DFT results

| Formula | Symmetry | Theory | ω_p (maximum over directions) [eV] | Range of the plasma energy ħω_p over all directions (highest minus lowest) [eV] |
|---|---|---|---|---|
| SrNi3Ge2 | P63/mmc | r2SCAN+rVV10 | 5.93 | 4.75 |
| NaBa₃Ir₄ | P6₃/mmc, hexagonal | r2SCAN+rVV10 | 9.31 | 7.85 |
| PrPd6In6 | P6/mmm | r2SCAN+rVV10 | 4.05 | 1.01 |